{"compound": "MgSc2O4", "space_group": "Fd-3m", "method": "HSE06 hybrid DFT", "unit cell volume (56 atoms) [Å³]": 668.1}
{"compound": "Ir7Pt", "space_group": "Fm-3m", "method": "r²SCAN+rVV10", "volume of the conventional unit cell [Å³]": 454.4, "number of formula units Z": 4}
{"compound": "NaBiO3", "space_group": "R3c", "method": "r2SCAN meta-GGA", "volume of the unit cell (hexagonal axes) [Å³]": 394.8, "number of atoms in the cell": 30}
{"compound": "BSeF", "space_group": "R3m", "method": "r²SCAN+D3(BJ)", "volume of the unit cell (hexagonal axes) [Å³]": 141.8, "number of atoms in the cell": 9}
{"compound": "Y2ScInN4", "space_group": "I4/mmm", "method": "PET-OMAD-S+D3(BJ) (machine-learned potential)", "unit-cell volume [Å³]": 205.8, "number of formula units Z": 2}
{"compound": "Ag2ZnSnS4", "space_group": "I-4", "method": "r2SCAN meta-GGA", "unit-cell volume [Å³]": 367.7, "number of formula units Z": 2}
{"compound": "CeB4", "space_group": "P4/mbm", "method": "DFT (PBEsol)", "volume of the conventional unit cell (Z = 4) [Å³]": 205.4}
{"compound": "1H-CaAlSi", "space_group": "P-6m2", "method": "r2SCAN meta-GGA", "volume of the unit cell (3 atoms) [Å³]": 66.93, "volume per atom [Å³]": 22.31}
{"compound": "Pt2Si", "space_group": "I4/mmm", "method": "DFT-LDA", "conventional cell volume (6 atoms) [Å³]": 90.84, "volume per atom [Å³]": 15.14}
{"compound": "In4PSb3", "space_group": "P3m1", "method": "DFT-LDA", "conventional cell volume [Å³]": 251.4, "number of formula units Z": 1}
{"compound": "Ni3GaBi", "space_group": "P-6m2", "method": "DFT (PBE)", "volume of the conventional unit cell (Z = 1) [Å³]": 78.26, "volume per atom [Å³]": 15.65}
{"compound": "Y2InBi", "space_group": "Cmcm", "method": "r²SCAN+rVV10", "cell volume (16 atoms) [Å³]": 475.4, "volume per atom [Å³]": 29.71}